Computed values

According to r2SCAN meta-GGA, a (11-20)-oriented CuTiHf surface in P63/mmc has a work function of 3.93 eV.
At the r2SCAN+D4 level, Sb4S3 in Pnma shows an energy of formation of -0.15 eV per atom.
According to r2SCAN+U, K4UTa3O12 in Im-3m has a mean Bader charge (K) of 0.84 e, a mean Bader charge (U) of 2.87 e, a mean Bader charge (Ta) of 3.03 e and a mean Bader charge (O) of -1.28 e.
At the r2SCAN meta-GGA level, GaCrV3Se8 in R3m (remark: may be too low, without LO-TO splitting) shows a highest phonon frequency of 334 cm-1.